Simulation summary

Calculations on ReF₅ (rhenium pentafluoride) [C2/c] with r²SCAN+rVV10 shifted to the HSE06 gap yield a b-axis refractive index at 589 nm of 1.75, a refractive index n_c at 589 nm of 1.77 and a refractive index at 589 nm normal to the bc plane of 1.79.

Calculations on C₄H₈Cl₂O [C2/c] with r²SCAN+rVV10 shifted to the HSE06 gap yield a b-axis refractive index at 589 nm of 1.56, an index of refraction at 589 nm along a principal axis tilted 10° from a of 1.57 and a RI at 589 nm (35° from the c axis) of 1.62.

Calculations on K₂NaS₄V [Pmn2₁] with r²SCAN+rVV10 shifted to the HSE06 gap yield a real part of the refractive index for E ∥ a at 589 nm of 2.37, a b-axis refractive index at 589 nm of 2.35 and a refractive index n_c at 589 nm of 2.37.

Calculations on C₁₀H₁₀ClNO₃ [P1̄] with r²SCAN+rVV10 shifted to the HSE06 gap yield an index of refraction at 589 nm along a principal axis tilted 41° from a of 1.55, a RI at 589 nm (27° from the c axis) of 1.98 and a n (λ = 589 nm, E at 31° to b) of 2.17.

Calculations on 4H-tin diselenide with r²SCAN+rVV10 shifted to the HSE06 gap yield a refractive index for 589 nm light polarised normal to the c axis of 3.56 and a refractive index n_c at 589 nm of 4.06. Measurements on SnSe2 (P-3m1) find a refractive index of 3.26 (in the basal plane) and a refractive index of 2.88 (along c).

Calculations on O₆PuScSr₂ [P2₁/c] with r²SCAN shifted to the HSE06 gap yield a refractive index at 589 nm nearly normal to the ab plane of 2.08, a b-axis refractive index at 589 nm of 2.08 and an index of refraction at 589 nm along a principal axis tilted 7° from a of 2.10.

With r²SCAN+rVV10 shifted to the HSE06 gap, we obtain for S₆TiZr₂ [C2/m] an index of refraction at 589 nm along a principal axis tilted 22° from a of 3.56, a b-axis refractive index at 589 nm of 4.15 and a RI at 589 nm (37° from the c axis) of 4.36.

With r²SCAN+rVV10 shifted to the HSE06 gap, we obtain for AlTeBr [P21/c] a refractive index at 589 nm nearly normal to the bc plane of 2.23, a RI at 589 nm (4° from the c axis) of 2.39 and a b-axis refractive index at 589 nm of 2.40.

With r²SCAN shifted to the HSE06 gap, we obtain for La2AgAlS5 [Cmc21] a real part of the refractive index for E ∥ a at 589 nm of 2.80, a b-axis refractive index at 589 nm of 2.84 and a refractive index n_c at 589 nm of 2.80.

With r²SCAN+U+rVV10 shifted to the HSE06 gap, we obtain for I₆NaTi₂ [C2] a RI at 589 nm (31° from the c axis) of 2.25, a b-axis refractive index at 589 nm of 2.26 and an index of refraction at 589 nm along a principal axis tilted 31° from a of 2.34.

With r²SCAN+rVV10 shifted to the HSE06 gap, we obtain for C10H10N4OS [P-1] a n (λ = 589 nm, E at 35° to b) of 1.56, a RI at 589 nm (16° from the c axis) of 2.05 and an index of refraction at 589 nm along a principal axis tilted 46° from a of 2.37.

Calculations on CsLi2ErI6 [R-3] with r²SCAN+rVV10 shifted to the HSE06 gap yield a refractive index for 589 nm light polarised normal to the c axis of 1.91 and a refractive index n_c at 589 nm of 1.89.

With r²SCAN+U shifted to the HSE06 gap, we obtain for FeO₁₁V₃Zn₂ [P1̄] an index of refraction at 589 nm along a principal axis tilted 36° from a of 2.21, a n (λ = 589 nm, E at 23° to b) of 2.28 and a RI at 589 nm (50° from the c axis) of 2.29.

With r²SCAN+rVV10 shifted to the HSE06 gap, we obtain for As₂K₂Se₆Sn [P3̄] a refractive index for 589 nm light polarised normal to the c axis of 3.18 and a refractive index n_c at 589 nm of 2.56.

Calculations on AgPS [Pnma] with r²SCAN shifted to the HSE06 gap yield a real part of the refractive index for E ∥ a at 589 nm of 3.43, a b-axis refractive index at 589 nm of 2.78 and a refractive index n_c at 589 nm of 3.22.

With r²SCAN+rVV10 shifted to the HSE06 gap, we obtain for GaCl₂ (gallium dichloride) [Pnna] a real part of the refractive index for E ∥ a at 589 nm of 1.96, a b-axis refractive index at 589 nm of 1.92 and a refractive index n_c at 589 nm of 1.92.

With r²SCAN shifted to the HSE06 gap, we obtain for SrPdF4 [Fddd] a real part of the refractive index for E ∥ a at 589 nm of 1.68, a b-axis refractive index at 589 nm of 1.56 and a refractive index n_c at 589 nm of 1.67.

Calculations on CdIn₄P₄S [R3m] with r²SCAN+rVV10 shifted to the HSE06 gap yield a refractive index for 589 nm light polarised normal to the c axis of 3.24 and a refractive index n_c at 589 nm of 3.23.

Calculations on CeO₆SnSr₂ [P2₁/c] with r²SCAN shifted to the HSE06 gap yield a RI at 589 nm (16° from the c axis) of 1.99, a b-axis refractive index at 589 nm of 1.99 and an index of refraction at 589 nm along a principal axis tilted 19° from a of 2.00.

Calculations on AsCa₂F₁₃H₄ [P4₃22] with r²SCAN shifted to the HSE06 gap yield a refractive index for 589 nm light polarised normal to the c axis of 1.40 and a refractive index n_c at 589 nm of 1.42.

With r²SCAN shifted to the HSE06 gap, we obtain for GaMnS₄Sc [Pnma] a real part of the refractive index for E ∥ a at 589 nm of 2.70, a b-axis refractive index at 589 nm of 2.62 and a refractive index n_c at 589 nm of 2.75.

With r²SCAN+rVV10 shifted to the HSE06 gap, we obtain for C₁₁H₁₃N₂O₅PZn [P2₁] an index of refraction at 589 nm along a principal axis tilted 27° from a of 1.69, a b-axis refractive index at 589 nm of 1.74 and a RI at 589 nm (36° from the c axis) of 1.87.

With r²SCAN+rVV10 shifted to the HSE06 gap, we obtain for AsBaGa [P3m1] a refractive index for 589 nm light polarised normal to the c axis of 3.77 and a refractive index n_c at 589 nm of 3.54.

With r²SCAN+rVV10 shifted to the HSE06 gap, we obtain for IrNbSe₄ [Cm] an index of refraction at 589 nm along a principal axis tilted 6° from a of 3.72, a refractive index at 589 nm nearly normal to the ab plane of 4.22 and a b-axis refractive index at 589 nm of 4.28.

Calculations on C₉H₉BN₆O₃ [P6₃/m] with r²SCAN+rVV10 shifted to the HSE06 gap yield a refractive index for 589 nm light polarised normal to the c axis of 1.97 and a refractive index n_c at 589 nm of 1.48.

Calculations on sarabauite CaO₁₀S₆Sb₁₀ with r²SCAN shifted to the HSE06 gap yield a refractive index at 589 nm nearly normal to the bc plane of 2.62, a b-axis refractive index at 589 nm of 2.65 and a RI at 589 nm (6° from the c axis) of 2.82.

With r²SCAN+rVV10 shifted to the HSE06 gap, we obtain for Ag₂Rb₂Se₄Zr [C222] a real part of the refractive index for E ∥ a at 589 nm of 2.49, a b-axis refractive index at 589 nm of 2.46 and a refractive index n_c at 589 nm of 2.47.

With r²SCAN shifted to the HSE06 gap, we obtain for Hf₂InNi₂Sb [I4̄2d] a refractive index for 589 nm light polarised normal to the c axis of 4.32 and a refractive index n_c at 589 nm of 4.54.

With r²SCAN+rVV10 shifted to the HSE06 gap, we obtain for BaRbS₄U [I4mm] a refractive index for 589 nm light polarised normal to the c axis of 2.53 and a refractive index n_c at 589 nm of 2.55.

Calculations on Cl₅Cs₂SW [I4mm] with r²SCAN+U+rVV10 shifted to the HSE06 gap yield a refractive index for 589 nm light polarised normal to the c axis of 2.00 and a refractive index n_c at 589 nm of 2.45.

Calculations on RbCrOsO6 [P312] with r²SCAN shifted to the HSE06 gap yield a refractive index for 589 nm light polarised normal to the c axis of 2.26 and a refractive index n_c at 589 nm of 2.20.

With r²SCAN+U shifted to the HSE06 gap, we obtain for CsFeF4 [Pmma] a real part of the refractive index for E ∥ a at 589 nm of 1.57, a b-axis refractive index at 589 nm of 1.57 and a refractive index n_c at 589 nm of 1.60.